Calculated properties

| Formula | Symmetry | Theory | Result |
|---|---|---|---|
| BaZnTiSe<sub>4</sub> | P4/nbm, tetragonal | r2SCAN+D3(BJ) | unit-cell volume (14 atoms) 406.8 Å³; volume per atom 29.05 Å³ |
| Sc2ZrCo3 | P4/mmm | MACE-MPA-0 (machine-learned potential) | unit-cell volume 93.96 Å³; number of formula units Z 1 |
| Na<sub>2</sub>CuPS<sub>4</sub> | I-42m, tetragonal | vdW-DF-cx | unit-cell volume 351.5 Å³; number of atoms in the cell 16 |
| Li<sub>2</sub>TlPO<sub>4</sub> | I-42m, tetragonal | DFT (PBEsol) | unit-cell volume 198.1 Å³; number of formula units Z 2 |
| MgNi<sub>2</sub>TaO<sub>6</sub> | R3, rhombohedral | CHGNet 0.3.0 (machine-learned potential) | unit-cell volume (hexagonal axes, Z = 3) 321.3 Å³; volume per atom 10.71 Å³ |
| SrLaAgIn | F-43m | WC | unit-cell volume (16 atoms) 464.4 Å³; volume per atom 29.02 Å³ |
| L10 MnGa | P4/mmm | r2SCAN+rVV10 | unit-cell volume (2 atoms) 26.73 Å³ |
| PdAgSn<sub>8</sub> | C222, orthorhombic | revPBE | unit-cell volume (20 atoms) 535.2 Å³ |
| Sr2TmNbO6 | Imm2 | hybrid DFT (HSE06) | unit-cell volume 283.4 Å³; number of formula units Z 2 |
| CaAuLi | Cm, monoclinic | PET-MAD-S 1.6 (machine-learned potential) | unit-cell volume 263.7 Å³; number of atoms in the cell 12 |
| W<sub>2</sub>AlSb<sub>3</sub> | P-4m2, tetragonal | DFT (r2SCAN) | unit-cell volume 117.6 Å³; number of formula units Z 1 |
| ScMg<sub>2</sub>Rh<sub>5</sub>P<sub>2</sub> | P4/mbm, tetragonal | DFT (r2SCAN) | unit-cell volume (Z = 2) 301.6 Å³ |